Calculated properties

Calculations on ZnBeO2 (space group I-42d, no. 122) with r2SCAN meta-GGA yield a powder d of 0.94 pm/V, a largest d with pump and harmonic polarised alike of 1.28 pm/V and a Miller ratio of 0.055 pm/V.
Calculations on HgCd2S3 (space group Cc) with r2SCAN meta-GGA yield a powder d of 29.6 pm/V, a largest d with pump and harmonic polarised alike of 41.3 pm/V and a Miller ratio of 0.173 pm/V.
Calculations on Sr4Al6CrO16 (space group I-4m2, no. 119) with r2SCAN meta-GGA yield a powder d of 0.73 pm/V, a largest d with pump and harmonic polarised alike of 1.00 pm/V and a Miller ratio of 0.167 pm/V.
Calculations on α-diboron trioxide (space group P3_121, no. 152) with r2SCAN meta-GGA yield a powder d of 1.05 pm/V, a largest d with pump and harmonic polarised alike of 1.53 pm/V and a Miller ratio of 0.218 pm/V.
With r2SCAN meta-GGA, we obtain for lithium strontium orthophosphate (space group P6_1, no. 169) a powder d of 0.40 pm/V, a largest d with pump and harmonic polarised alike of 0.94 pm/V and a Miller ratio of 0.095 pm/V.
With r2SCAN meta-GGA, we obtain for LiGeBO4 (space group I-4, no. 82) a powder d of 1.57 pm/V, a largest d with pump and harmonic polarised alike of 2.14 pm/V and a Miller ratio of 0.239 pm/V.
Calculations on YAgMgF6 (space group P4_2nm, no. 102) with r2SCAN meta-GGA yield a powder d of 0.08 pm/V, a largest d with pump and harmonic polarised alike of 0.20 pm/V and a Miller ratio of 0.042 pm/V.
With r2SCAN meta-GGA, we obtain for Ge(BF4)2 (space group C2, no. 5) a powder d of 0.50 pm/V, a largest d with pump and harmonic polarised alike of 0.69 pm/V and a Miller ratio of 0.271 pm/V.
Calculations on Ba2ScAlO5 (space group Cm, no. 8) with r2SCAN meta-GGA yield a powder d of 1.43 pm/V, a largest d with pump and harmonic polarised alike of 2.27 pm/V and a Miller ratio of 0.071 pm/V.
With r2SCAN meta-GGA, we obtain for half-Heusler HfNiSn (space group F-43m) a powder d of 117 pm/V, a largest d with pump and harmonic polarised alike of 160 pm/V, a refractive index of 4.294 and a Miller ratio of 0.022 pm/V.
With r2SCAN meta-GGA, we obtain for Hf3O3N2 (space group Cm, no. 8) a powder d of 3.41 pm/V, a largest d with pump and harmonic polarised alike of 5.88 pm/V and a Miller ratio of 0.052 pm/V.
Calculations on NaY3SiS7 (space group P63) with r2SCAN meta-GGA yield a powder d of 2.25 pm/V, a largest d with pump and harmonic polarised alike of 5.50 pm/V and a Miller ratio of 0.015 pm/V.
Calculations on magnesium carbonate (space group P321, no. 150) with r2SCAN meta-GGA yield a powder d of 0.42 pm/V, a largest d with pump and harmonic polarised alike of 0.60 pm/V and a Miller ratio of 0.093 pm/V.
Calculations on Ca2MgSb2 (space group Cmc2_1, no. 36) with r2SCAN meta-GGA yield a powder d of 13.3 pm/V, a largest d with pump and harmonic polarised alike of 19.2 pm/V and a Miller ratio of 0.024 pm/V.